Simulation summary

formula & space group & method & result \\
\hline
ordered Mg$_{1.5}$Zn$_{3.5}$Ag & R-3m & r2SCAN meta-GGA & silver electric field gradient (V$_{zz}$) -3.03 ×10²¹ V/m²; EFG asymmetry parameter η at the Ag site 0.00 \\
La11Mg9Pd4 & Cmmm & r2SCAN meta-GGA & palladium electric field gradient (V$_{zz}$) 10.4 ×10²¹ V/m²; EFG asymmetry parameter η at the Pd site 0.40; abs(C$_Q$) for Pd 166 MHz; frequency of the uppermost Pd NQR line 48.5 MHz \\
KAg$_2$CuCl$_6$ & P1 & r2SCAN+U+rVV10 & potassium electric field gradient (V$_{zz}$) -0.96 ×10²¹ V/m²; EFG asymmetry parameter η at the K site 0.97; abs(C$_Q$) for K 1.40 MHz; frequency of the uppermost K NQR line 0.804 MHz; copper electric field gradient (V$_{zz}$) -13.2 ×10²¹ V/m²; EFG asymmetry parameter η at the Cu site 0.35 \\
Ca2FeIr2 & Immm & r2SCAN meta-GGA & calcium electric field gradient (V$_{zz}$) -3.67 ×10²¹ V/m²; EFG asymmetry parameter η at the Ca site 0.66; abs(C$_Q$) for Ca 3.62 MHz; frequency of the uppermost Ca NQR line 0.740 MHz; iron electric field gradient (V$_{zz}$) -6.70 ×10²¹ V/m² \\
PdI2Br & Pmmn & r2SCAN+rVV10 & bromine electric field gradient (V$_{zz}$) -43.6 ×10²¹ V/m²; EFG asymmetry parameter η at the Br site 0.00; abs(C$_Q$) for Br 326 MHz; frequency of the uppermost Br NQR line 163 MHz \\
CeAuN & P4/nmm & r2SCAN meta-GGA & nitrogen electric field gradient (V$_{zz}$) 0.43 ×10²¹ V/m²; EFG asymmetry parameter η at the N site 0.00; abs(C$_Q$) for N 0.214 MHz; frequency of the uppermost N NQR line 0.161 MHz \\